Q: What does PBEsol give for NbNiSi2 [P4/nmm]?
A: The formation enthalpy is -0.7 eV/atom.

Task: estimate the r²SCAN result for trigonal PaPuVO6 [P-31c, No. 163].
Answer: formation enthalpy -3.3 eV/atom

Task: estimate the PET-OMAD-S (machine-learned potential) result for orthorhombic TiZnAl [Immm, No. 71].
Answer: formation enthalpy -0.3 eV/atom

Task: estimate the r2SCAN+U result for monoclinic Ce3Th2O9 [Cm, No. 8].
Answer: formation enthalpy -4.0 eV/atom

Task: estimate the r²SCAN result for Ag2PbTe3 [Cmc21] (remark: doubtful: it includes the strain energy of another functional's geometry).
Answer: formation enthalpy -0.1 eV/atom

Task: estimate the r2SCAN+rVV10 result for PdPt5Se12 [C2/m].
Answer: formation enthalpy -0.4 eV/atom

Q: What does AM05 give for cubic Cs3NaNb4O12 [Im-3m, No. 229] (remark: doubtful: it includes the strain energy of another functional's geometry)?
A: The formation enthalpy is -2.3 eV/atom.

Task: estimate the PET-OMat-S (machine-learned potential) result for La4SnPbGe4 [P4/m].
Answer: formation enthalpy -0.8 eV/atom

Q: What does LDA give for orthorhombic Pd3Te2 [Cmcm, No. 63] (remark: doubtful: it includes the strain energy of another functional's geometry)?
A: The formation enthalpy is -0.3 eV/atom.

Q: What does r2SCAN+rVV10 give for tetragonal Mg2ZrSn [P4/mmm, No. 123]?
A: The formation enthalpy is -0.3 eV/atom.

Q: What does HSE06 give for SrCuAsF [P4/nmm]?
A: The formation enthalpy is -1.8 eV/atom.

Task: estimate the r2SCAN+U+rVV10 result for triclinic Co5CrO12 [P-1, No. 2].
Answer: formation enthalpy -1.0 eV/atom

Q: What does r²SCAN give for tetragonal Rb4RhO4 [I4/m, No. 87]?
A: The formation enthalpy is -1.3 eV/atom.

Task: estimate the r2SCAN+rVV10 result for orthorhombic Sr5Bi2Sb2 [Cmce, No. 64].
Answer: formation enthalpy -1.2 eV/atom

Task: estimate the optB88-vdW result for SnMoS4 [R3m].
Answer: formation enthalpy -0.7 eV/atom

Task: estimate the r2SCAN+rVV10 result for SiSe [Pnma].
Answer: formation enthalpy 0.0 eV/atom

Q: What does r²SCAN give for monoclinic Mg2Ru3Ga5 [C2/c, No. 15]?
A: The formation enthalpy is -0.3 eV/atom.

Task: estimate the revPBE result for Th3P4-type La3S4.
Answer: formation enthalpy -2.1 eV/atom
In experiments on it, the formation enthalpy is -401 kcal/mol (298 K).

Task: estimate the r2SCAN+U result for FeO [C2/c].
Answer: formation enthalpy -1.4 eV/atom
As measured, FeO (wustite, Fm-3m) has a formation enthalpy of -63.7 kcal/mol, or -1.38 eV/atom (298 K).

Q: What does r2SCAN+rVV10 give for orthorhombic Cs2NiTe2 [Cmmm, No. 65]?
A: The formation enthalpy is -0.8 eV/atom.

Task: estimate the r²SCAN result for monoclinic Ca2Ir2Sn2B [C2/m, No. 12].
Answer: formation enthalpy -0.7 eV/atom

Q: What does r²SCAN give for triclinic BiNb3O10 [P-1, No. 2]?
A: The formation enthalpy is -2.3 eV/atom.

Task: estimate the r²SCAN result for TiTaMoCo [P4mm].
Answer: formation enthalpy -0.2 eV/atom

Task: estimate the r2SCAN+rVV10 result for triclinic zirconium(IV) carbonate [P-1, No. 2].
Answer: formation enthalpy -2.2 eV/atom

Q: What does r²SCAN give for a chemically disordered alloy of SrGe0.375Si0.625O3 [C2/c, No. 15]?
A: The formation enthalpy is -3.0 eV/atom.

Q: What does HSE06+D3 give for phenakite-type FLiBe?
A: The formation enthalpy is -3.3 eV/atom.
Measurements on it find a formation enthalpy of -2274 kJ/mol (298 K).

Q: What does PET-OMAD-S (machine-learned potential) give for V7Ir [Im-3m]?
A: The formation enthalpy is -0.3 eV/atom.

Q: What does WC give for tetragonal Li2AlF5 [P4/mmm, No. 123]?
A: The formation enthalpy is -3.0 eV/atom.

Task: estimate the PET-MAD-S 1.6 (machine-learned potential) result for tetragonal Pt5CuP [P4/mmm, No. 123].
Answer: formation enthalpy -0.3 eV/atom

Task: estimate the PBE result for WOCl4 [I4].
Answer: formation enthalpy -1.3 eV/atom
Measurements on it find a formation enthalpy of -161.7 kcal/mol.

Task: estimate the r²SCAN result for orthorhombic ScAlSn [Cmcm, No. 63].
Answer: formation enthalpy -0.4 eV/atom

Task: estimate the r²SCAN result for Nd6Si4S17 [P-1].
Answer: formation enthalpy -1.7 eV/atom